First-principles data

Task: estimate the HSE result for As3Ga2In4P3 in Pmm2 (same cell size and shape as In4Ga2P3Sb3).
Answer: calculated smallest valence-to-conduction band gap at the same k-point 0.240 eV

Q: What does r²SCAN give for F7RhZn in Imma?
A: The root mean square displacement (RMSD) of Zn along the crystallographic a axis at 298 K is 0.085 angstrom, the rms vibrational amplitude of Zn in the b direction at 298 K is 0.109 angstrom, the rms displacement of Zn along c at 298 K is 0.149 angstrom, the root mean square displacement (RMSD) of Rh along the crystallographic a axis at 298 K is 0.108 angstrom, the rms vibrational amplitude of Rh in the b direction at 298 K is 0.116 angstrom and the rms displacement of Rh along c at 298 K is 0.140 angstrom.

Task: estimate the r²SCAN+rVV10 result for SeTa2 in P4/nmm.
Answer: Fermi-level DOS projected onto Ta 5d orbitals (per eV per Ta atom) 0.80 and Fermi-level DOS projected onto Se 4p orbitals (per eV per Se atom) 0.13

Task: estimate the r²SCAN result for Mg2Rh3Zn in Cmmm.
Answer: volume-normalized absorption cross section of a small nanosphere in water (400–700 nm) 24 μm²/μm³ and volume-normalized absorption cross section of a small nanosphere in water (700–1350 nm) 5.3 μm²/μm³

Q: What does RPBE give for the (001) surface of As2LaO2Pd2Sr in P4mm (slab: large)?
A: The DFT-RPBE CO adsorption energy is -0.37 eV.

Q: What does SCAN give for C40 VSi2 in P6222?
A: The DOS near EF (about ±0.2 eV) is 0.542 states/eV per atom.

Task: estimate the r²SCAN result for La3ScO6 in R-3.
Answer: wavenumber ν̃ of the most intense IR line 254 cm^-1, absolute infrared intensity of the most intense band 2524 km/mol, total infrared intensity 9950 km/mol and highest polar longitudinal optical phonon frequency 582 cm^-1

Task: estimate the r²SCAN+SOC result for AlV in Cmmm.
Answer: average volume per atom 14 A^3/atom

Q: What does r²SCAN give for AgCa2Mg in Amm2?
A: The interband part of Im ε(ω) at a photon energy of 0.5 eV is 82, the interband part of Im ε(ω) at a photon energy of 0.75 eV is 41, the interband part of Im ε(ω) at a photon energy of 1 eV is 25, the interband part of Im ε(ω) at a photon energy of 1.25 eV is 14, the interband part of Im ε(ω) at a photon energy of 1.5 eV is 9.3 and the interband part of Im ε(ω) at a photon energy of 2 eV is 4.7.

Q: What does r²SCAN+rVV10 give for SrCeAgSe2S in Cmcm?
A: The magnetic moment per atom is 0.0 μB/atom.

Task: estimate the r²SCAN+D3(BJ) result for KLu2NbO6 in C2/m (remark: doubtful: it includes the strain energy of another functional's geometry).
Answer: formation energy -3.3 eV per atom

Q: What does r²SCAN give for Ba2NbO12Pt3 in C2?
A: The Fermi-level DOS projected onto Ba 5d orbitals (per eV per Ba atom) is 0.033, the Fermi-level DOS projected onto Pt 5d orbitals (per eV per Pt atom) is 0.35, the Fermi-level DOS projected onto Nb 4d orbitals (per eV per Nb atom) is 0.017 and the Fermi-level DOS projected onto O 2p orbitals (per eV per O atom) is 0.19.